Q: What does SevenNet-0 (machine-learned potential) give for CsNaCdO2 [C2/c]?
A: The unit cell volume is 395.7 Å³ and the number of formula units Z is 4.

Task: estimate the OFR2 result for IrNi7 [Fm-3m].
Answer: unit cell volume 351.4 Å³ and number of formula units Z 4

Q: What does HSE06+D3(BJ) give for SO2 [Aea2]?
A: The unit cell volume is 217.4 Å³ and the number of formula units Z is 4.

Task: estimate the PET-OMAD-S (machine-learned potential) result for Bi2WO6 [C2/m].
Answer: unit cell volume 495.3 Å³ and number of formula units Z 4

Q: What does HISS give for HfIrSi [Pnma]?
A: The unit cell volume is 185.7 Å³, the number of atoms in the cell is 12 and the volume per atom is 15.48 Å³.

Task: estimate the SevenNet-l3i5 (machine-learned potential) result for MgNi3PdAg4 [Imm2].
Answer: unit cell volume 277.6 Å³ and number of atoms in the cell 18

Q: What does PET-MAD-S 1.6 (machine-learned potential) give for SnSi3Ge4 [P-43m]?
A: The unit cell volume (8 atoms) is 184.7 Å³.

Task: estimate the PBE+U result for Ca4MoCr3O12 [P1].
Answer: unit cell volume (20 atoms) 229.6 Å³ and volume per atom 11.48 Å³

Task: estimate the DFT-r2SCAN result for MgCdCu3Ga [P63mc].
Answer: unit cell volume 174.9 Å³ and number of atoms in the cell 12

Task: estimate the r2SCAN+rVV10 result for Cs2NaVO4 [P21/m].
Answer: unit cell volume (16 atoms) 301.9 Å³

Task: estimate the DFT-r2SCAN result for YbMgS2 [P3m1].
Answer: unit cell volume (4 atoms) 91.24 Å³

Task: estimate the DFT-HSE06 result for Pb2CdTe3 [I4/mmm].
Answer: unit cell volume (12 atoms) 391.0 Å³

Q: What does DFT-r2SCAN give for Zr2V2Ge3 [C2/m]?
A: The unit cell volume is 238.2 Å³ and the number of atoms in the cell is 14.

Task: estimate the DFT-PBEsol result for Sr3SnTi2O9 [P4/mmm].
Answer: unit cell volume 188.8 Å³ and number of atoms in the cell 15

Task: estimate the SevenNet-0+D3(BJ) (machine-learned potential) result for LiAuS [Cmme].
Answer: unit cell volume 215.8 Å³ and number of atoms in the cell 12

Task: estimate the DFT-r2SCAN result for TaSi3C4 [Cm].
Answer: unit cell volume 173.3 Å³, number of formula units Z 2 and volume per atom 10.83 Å³